Simulation summary

* LaLu3O6 (Pmc21): DFT-PBE ρ 8.87 g/cm^3, energy relative to the most stable decomposition products 76 meV/atom, cohesive energy (E$_{coh}$) 6.97 eV/atom
* Rb$_{2}$TeI$_{4}$Cl$_{2}$ (I4/mmm): DFT (r2SCAN) enthalpy of formation -1.07 eV/atom